Ca3RuO6 (P21/c) by r2SCAN → √⟨u_a²⟩ of O at 298 K 0.093 Å, RMS atomic displacement (O, b axis, 298 K) 0.089 Å, rms vibrational amplitude of oxygen in the c direction at 298 K 0.095 Å
K2CaZrS4 (P2/m) by sX-LDA → mean atomic volume 23.7 Å3/atom
PdIn31Sb32 (P-43m) by r2SCAN+rVV10 → G 16 GPa, modulus of elasticity in tension 43 GPa
La2AsTe (R-3m) by HSE12 → mean density of states in a window of roughly ±0.4 eV centred on EF 0.327 states/eV per atom